Simulation summary

CdSnSbP (I212121) by r²SCAN+rVV10 => CV at 50 K 39.2 J/(mol K), CV at 100 K 66.8 J/(mol K), CV at 200 K 88.0 J/(mol K), CV at 298 K 94.0 J/(mol K), CV at 600 K 98.4 J/(mol K), CV at 1000 K 99.2 J/(mol K)
Ca2CdP2 (No. 36) by r2SCAN meta-GGA => phonon contribution to the entropy (T = 50 K) 15.0 J/(mol K), phonon contribution to the entropy (T = 100 K) 51.0 J/(mol K), phonon contribution to the entropy (T = 200 K) 114.5 J/(mol K), phonon contribution to the entropy (T = 298 K) 159.5 J/(mol K), phonon contribution to the entropy (T = 600 K) 243.0 J/(mol K), phonon contribution to the entropy (T = 1000 K) 306.0 J/(mol K)
SrYNiTe3 (C2/m) by r²SCAN+rVV10 => energy above the hull (EAH) 92 meV/atom, E_coh 4.45 eV per atom, total DOS at the Fermi energy 0.26 per eV per atom, unenhanced Sommerfeld coefficient γ 3.72 mJ/(mol K²), volumetric mass density 5.90 g cm⁻³, formation energy with SOC -1.319 eV per atom
PtSiBi (No. 12) by r2SCAN meta-GGA => energy above the hull (EAH) 99 meV/atom, E_coh 4.57 eV per atom, total DOS at the Fermi energy 0.30 per eV per atom, unenhanced Sommerfeld coefficient γ 2.13 mJ/(mol K²), volumetric mass density 11.15 g cm⁻³, formation energy with SOC -0.320 eV per atom
Mn2Fe3Al4 (No. 164) by PBEsol, harmonic (remark: relaxed again to a volume 9% smaller than its try's) => upper bound over lower bound of the lowest phononic bandgap from DFT-PBEsol (taken as 1 without a gap) 1.03, phonon zero-point energy (ZPE) with the PBEsol functional 46.6 meV/atom, vibrational contribution to the entropy at T = 298 K from DFT-PBEsol 216.9 J/(mol K)
VSn2S4Se2 (No. 12), 2D slab, 2 layers by PBEsol+DMFT => electronic specific heat coefficient 32.805 mJ/(mol K²)
La5Al2Ge2 (No. 64) by r2SCAN meta-GGA => energy above the hull (EAH) 66 meV/atom, E_coh 4.49 eV per atom, total DOS at the Fermi energy 0.51 per eV per atom, unenhanced Sommerfeld coefficient γ 10.80 mJ/(mol K²), volumetric mass density 5.44 g cm⁻³
tellurium (Te) (No. 152) by PET-OMAD-S (machine-learned potential) => absolute entropy at 298.15 K 48.03 J/(mol K) [observed: standard entropy 11.88 cal/(mol K) (hexagonal)]
MgPdAg2 (No. 123) by r2SCAN meta-GGA => energy above the hull (EAH) 41 meV/atom, E_coh 3.21 eV per atom, total DOS at the Fermi energy 0.24 per eV per atom, unenhanced Sommerfeld coefficient γ 2.24 mJ/(mol K²), volumetric mass density 8.75 g cm⁻³
CaAl6(SO4)4(OH)12 (No. 166) by r²SCAN+rVV10 => phonon contribution to the entropy (T = 50 K) 26 J/(mol K), phonon contribution to the entropy (T = 100 K) 107 J/(mol K), phonon contribution to the entropy (T = 200 K) 347 J/(mol K), phonon contribution to the entropy (T = 298 K) 581 J/(mol K), phonon contribution to the entropy (T = 600 K) 1173 J/(mol K), phonon contribution to the entropy (T = 1000 K) 1714 J/(mol K)
TaMo2 (I4/mmm) by r2SCAN meta-GGA => energy above the hull (EAH) 0.0 meV/atom, E_coh 6.59 eV per atom, total DOS at the Fermi energy 0.37 per eV per atom, unenhanced Sommerfeld coefficient γ 2.61 mJ/(mol K²), volumetric mass density 12.64 g cm⁻³, formation energy with SOC -0.187 eV per atom
BaSn2S3 (No. 11) by r²SCAN+rVV10 => CV at 50 K 58.2 J/(mol K), CV at 100 K 102.6 J/(mol K), CV at 200 K 133.2 J/(mol K), CV at 298 K 141.6 J/(mol K), CV at 600 K 147.6 J/(mol K), CV at 1000 K 148.8 J/(mol K)